Simulation summary

Calculations on tetragonal Sr₂HfSnO₆ (P4/mmm) with PBEsol yield a cell volume of 135.8 Å³, a number of atoms in the cell of 10 and a volume per atom of 13.58 Å³.

Calculations on rhombohedral Sc₃Sb₂ (R-3m) with r2SCAN yield a conventional cell volume (hexagonal axes, Z = 6) of 776.4 Å³.

Calculations on NaAg2AlCl6 (R3) with HSE06 yield a unit cell volume (hexagonal axes) of 690.3 Å³ and a number of formula units Z of 3.

With rMS-RPBEl, we obtain for hexagonal LaPd₂Al₃ (P6/mmm) a volume of the unit cell of 112.0 Å³ and a number of formula units Z of 1.

With PET-OMat-S (machine-learned potential), we obtain for monoclinic CuNi₃Sn₂Bi (Cm) a unit cell volume of 245.3 Å³ and a number of atoms in the cell of 14.

Calculations on monoclinic K₂Ag₂F₅ (P2₁/m) with r2SCAN yield a unit-cell volume of 314.1 Å³, a number of formula units Z of 2 and a volume per atom of 17.45 Å³.

Calculations on Cs2LiGaHF5 (Cm) with PBE yield a volume of the unit cell of 366.1 Å³ and a number of atoms in the cell of 20.

Calculations on tetragonal RhNi₂AgAl₄ (P4/mmm) with SCAN yield a conventional cell volume of 103.6 Å³ and a number of atoms in the cell of 8.

With vdW-DF3-opt1, we obtain for cubic Ba₆ZrSe₂S₆ (Fm-3m) a unit cell volume of 1996 Å³, a number of atoms in the cell of 60 and a volume per atom of 33.26 Å³.

With PBE, we obtain for Li2PdAl (F-43m) a volume of the conventional unit cell (16 atoms) of 227.1 Å³ and a volume per atom of 14.19 Å³.

Calculations on monoclinic Sc₄AsSb₂Bi (P2/m) with PET-MAD-S 1.6 (machine-learned potential) yield a unit-cell volume (8 atoms) of 196.7 Å³.

With PBE, we obtain for Al2InGaSe6 (R3) a unit cell volume (hexagonal axes) of 679.8 Å³ and a number of formula units Z of 3.

Calculations on tetragonal AgInGeS₄ (I-4) with r2SCAN yield a unit cell volume of 347.6 Å³ and a number of atoms in the cell of 14.

With MACE-MPA-0 (machine-learned potential), we obtain for orthorhombic Ti₃Sn (Cmcm) a unit cell volume of 286.9 Å³ and a number of atoms in the cell of 16.

Calculations on BaFe4InO7 (Imm2) with r²SCAN+U yield a conventional cell volume of 351.8 Å³ and a number of formula units Z of 2.

Calculations on rhombohedral Al₄HfTiC₅ (R3m) with MACE-MPA-0 (machine-learned potential) yield a cell volume (hexagonal axes, 33 atoms) of 381.0 Å³.

Calculations on tetragonal InO (I4/mmm) with PBEsol yield a volume of the conventional unit cell (Z = 4) of 145.5 Å³.

With PBE, we obtain for hexagonal Zr₃Si₃N₈ (P-6) a unit-cell volume (14 atoms) of 193.8 Å³ and a volume per atom of 13.85 Å³.

With r²SCAN+rVV10, we obtain for orthorhombic PbBrCl (Pnma) a unit cell volume (Z = 4) of 349.7 Å³.

With r2SCAN, we obtain for Cs2TeF6 (P63mc) a volume of the conventional unit cell (Z = 2) of 384.3 Å³.

With r²SCAN+rVV10, we obtain for Ba(OH)F·H2O (Pm) a volume of the unit cell of 69.72 Å³ and a number of formula units Z of 1.

With r2SCAN, we obtain for CaScCF (Pnma) a volume of the unit cell of 253.6 Å³ and a number of atoms in the cell of 16.

With r2SCAN, we obtain for cubic OsSn₂ (Fm-3m) a unit cell volume (Z = 4) of 257.8 Å³.

Calculations on stannite Cu₂ZnSiTe₄ (I-42m) with SevenNet-l3i5 (machine-learned potential) yield a unit-cell volume (16 atoms) of 434.5 Å³.